Simulation summary

Compound & Functional & X-ray absorption cross section at the first maximum of the fluorine K edge from the Bethe–Salpeter equation [Mb] \\
\hline
rhombohedral yttrium oxyfluoride & the Bethe-Salpeter equation for an X-ray absorption spectrum (on r2SCAN's bands) & 1.13 \\